Computed values

According to r²SCAN, AgGaTe2 in P-4m2 has a lattice parameter a of 4.334 Å, a cell parameter along the c axis of 6.533 Å, a volumetric mass density of 5.856 g/cm³, an average nearest-neighbor distance of 2.691 Å and a mean Te–neighbor distance (4 nearest neighbors) of 2.714 Å. When AgGaTe2 (chalcopyrite, I-42d) is measured, the density is 6.05 g/cm³ (X-ray). At the HSE level, TiFeO3 in R-3c, rhombohedral (remark: not the ground state) shows a magnetization M of 0.80 μB/atom. According to r²SCAN, Zr5FeSn3 in P63/mcm, hexagonal has an electronic density of states at the Fermi level N(EF) of 0.59 per eV per atom. At the PBEsol+D3 level, Al2TeSe in P-6m2, hexagonal (lattice parameters set to Ga2TeSe values) shows a calculated E_gap of 0.72 eV. According to HSE, dibromodichlorosilane (SiBr2Cl2) in C2/c, monoclinic has a calculated E_gap of 5.79 eV. At the r²SCAN level, La4NiGa12 in Im-3m, cubic shows an unscreened free-carrier plasma energy ħω_p of 3.58 eV, a lowest plasmon energy of 13.59 eV, a plasmonic FOM (−Re ε/Im ε) at 633 nm of 0.39, a percentage of solar radiation absorbed by an opaque slab of 31 %, a fraction of daylight transmitted by a 10-nm-thick film of 15 % and an average interband ε₂ between 800 and 2500 nm of 56. At the r²SCAN level, Na2Li2B2O5 in Cmcm shows a magnitude of the B quadrupole coupling constant of 2.56 MHz and a highest-frequency B NQR line of 1.32 MHz. At the r²SCAN level, Y3RuAg2 in P4/mmm, tetragonal shows an absorptive part of the interband relative permittivity at 0.5 eV of 47, an absorptive part of the interband relative permittivity at 0.75 eV of 31, an absorptive part of the interband relative permittivity at 1 eV of 26, an absorptive part of the interband relative permittivity at 1.25 eV of 19, an absorptive part of the interband relative permittivity at 1.5 eV of 16 and an absorptive part of the interband relative permittivity at 2 eV of 13. At the r²SCAN level, Ti4RuOs3 in Im-3m shows a bulk elastic modulus of 255 GPa. At the r2SCAN+rVV10 level, cubic TaC (100)/tetragonal Ti5Si4 (001) shows a work of interfacial separation of 2.29 J/m², a shortest interatomic distance across the interface of 1.90 Å and a junction contact potential of 0.112 eV. According to r2SCAN+U, InCrMo2O8 in P-3m1, trigonal has an effective hole mass parallel to the ab plane of 11 mₑ and a mh* along c of 2.8 mₑ. According to r²SCAN, MgAg2In in Fm-3m has a ħω_p of 7.83 eV, a √⟨v_F²⟩ of 14.8 ×10⁵ m/s and a product of resistivity and mean free path of 12.1 ×10⁻¹⁶ Ω m².